{"formula": "orthorhombic Hf5Zr3", "sg": "No. 25", "xc": "r2SCAN", "ρλ along the worst axis [×10⁻¹⁶ Ω m²]": 20.1}
{"formula": "tetragonal BaCa2Ga2", "sg": "No. 139", "xc": "r2SCAN", "ρλ along the worst axis [×10⁻¹⁶ Ω m²]": 32.7}
{"formula": "rhombohedral Ba6RhAu2S", "sg": "No. 146", "xc": "r2SCAN", "ρλ along the worst axis [×10⁻¹⁶ Ω m²]": 50.4}
{"formula": "NiAuO2", "sg": "P63/mmc", "xc": "r2SCAN+U", "ρλ along the worst axis [×10⁻¹⁶ Ω m²]": 13.9, "degree of spin polarization of the current [%]": 65}
{"formula": "tetragonal BaPd2SnP", "sg": "No. 129", "xc": "r2SCAN", "ρλ along the worst axis [×10⁻¹⁶ Ω m²]": 22.5}
{"formula": "NiSn6Bi", "sg": "C2/m", "xc": "r2SCAN", "ρλ along the worst axis [×10⁻¹⁶ Ω m²]": 26.7}
{"formula": "tetragonal Ti2TaP2", "sg": "No. 127", "xc": "r2SCAN", "ρλ along the worst axis [×10⁻¹⁶ Ω m²]": 16.6}
{"formula": "tetragonal Ca2Cu3AuGe4", "sg": "No. 115", "xc": "r2SCAN", "ρλ along the worst axis [×10⁻¹⁶ Ω m²]": 16.2}
{"formula": "tetragonal CaPdAgAu", "sg": "No. 119", "xc": "r2SCAN", "ρλ along the worst axis [×10⁻¹⁶ Ω m²]": 16.7}
{"formula": "tetragonal ScPd7As2", "sg": "No. 139", "xc": "r2SCAN", "ρλ along the worst axis [×10⁻¹⁶ Ω m²]": 23.1}
{"formula": "rhombohedral MgZr6O12", "sg": "No. 148", "xc": "r2SCAN", "ρλ along the worst axis [×10⁻¹⁶ Ω m²]": 110, "degree of spin polarization of the current [%]": 75}
{"formula": "hexagonal Y4GeN3", "sg": "No. 194", "xc": "r2SCAN", "ρλ along the worst axis [×10⁻¹⁶ Ω m²]": 163}